CoRuSi2 [P2_1] | SevenNet-0 (machine-learned potential) | cell volume V 96.46 Å³ | number of atoms in the cell 8
Ge5HfN8 [R-3m] | PET-OMat-S+D3(BJ) (machine-learned potential) | cell volume V (hexagonal axes) 447.2 Å³ | number of atoms in the cell 42
CuScTe2 [R3m] | r²SCAN | cell volume V (hexagonal axes, 12 atoms) 316.7 Å³
Ag4Cl9Rb3 [R-3m] | r²SCAN+rVV10 | cell volume V (hexagonal axes, 48 atoms) 1259 Å³